crystal	symmetry	functional	result
Ti₂Ta₄Al₃C₃	C2/c	r2SCAN meta-GGA	second-order elastic constant C46 0.2 GPa
Mg₂InSi	P2₁/m	r2SCAN meta-GGA	second-order elastic constant C44 28.8 GPa; second-order elastic constant C55 25.6 GPa; second-order elastic constant C66 21.1 GPa; second-order elastic constant C15 -2.4 GPa; second-order elastic constant C25 2.9 GPa; second-order elastic constant C35 -0.6 GPa
W5Cr	Cmmm	r2SCAN meta-GGA	second-order elastic constant C44 142 GPa; second-order elastic constant C55 144 GPa; second-order elastic constant C66 169 GPa
NiSbO2	C2221	r2SCAN+U	second-order elastic constant C11 123 GPa; second-order elastic constant C12 35.2 GPa; second-order elastic constant C13 67.2 GPa; second-order elastic constant C22 113 GPa; second-order elastic constant C23 43.9 GPa; second-order elastic constant C33 147 GPa
NbRuIr₂	P4/mmm	r2SCAN meta-GGA	second-order elastic constant C11 477 GPa; second-order elastic constant C12 247 GPa; second-order elastic constant C13 241 GPa; second-order elastic constant C33 494 GPa; second-order elastic constant C44 247 GPa; second-order elastic constant C66 255 GPa
CaSiO₃	C2/m	r2SCAN meta-GGA	second-order elastic constant C44 21.0 GPa; second-order elastic constant C55 46.0 GPa; second-order elastic constant C66 61.5 GPa; second-order elastic constant C15 -3.7 GPa; second-order elastic constant C25 12.8 GPa; second-order elastic constant C35 11.3 GPa
BaAu₂GeSe₂S₂	C2	r2SCAN+rVV10	second-order elastic constant C11 54.1 GPa; second-order elastic constant C12 29.7 GPa; second-order elastic constant C13 30.5 GPa; second-order elastic constant C22 38.8 GPa; second-order elastic constant C23 32.2 GPa; second-order elastic constant C33 62.4 GPa
BaMgTe2O7	Ama2	r2SCAN meta-GGA	second-order elastic constant C11 234 GPa; second-order elastic constant C12 53.2 GPa; second-order elastic constant C13 54.0 GPa; second-order elastic constant C22 95.3 GPa; second-order elastic constant C23 29.7 GPa; second-order elastic constant C33 242 GPa